We ran mBEEF on intermetallic YLa2Al2 (Cmmm) and found that its unit-cell volume is 307.0 Å³ and its number of atoms in the cell is 10.
We ran r2SCAN on FeU2N2 (iron uranium nitride) (I4/mmm) and found that its unit cell volume (Z = 2) is 145.1 Å³.